Computed values

* K2Sb2SO4F6 (P21/c, no. 14): DFT-HSE06 computed bandgap 5.82 eV
* InTl2Br3 (R-3c, no. 167): r²SCAN+rVV10 computed bandgap 1.44 eV